{"formula": "Cd2Si(P2O7)2", "sg": "C2/c", "xc": "DFT (r2SCAN)", "cell volume V (Z = 4) [Å³]": 1093, "volume per atom [Å³]": 13.01}
{"formula": "RbLa2Ti2TaO10", "sg": "P4mm, No. 99", "xc": "DFT (r2SCAN)", "conventional cell volume (Z = 1) [Å³]": 227.4}
{"formula": "Mg2In2Se5", "sg": "C2, No. 5", "xc": "DFT (r2SCAN)", "cell volume V [Å³]": 512.3, "number of atoms in the cell": 18, "volume per atom [Å³]": 28.46}
{"formula": "LiNi2As2", "sg": "Fmmm", "xc": "PET-OMat-S (machine-learned potential)", "unit-cell volume (20 atoms) [Å³]": 311.2}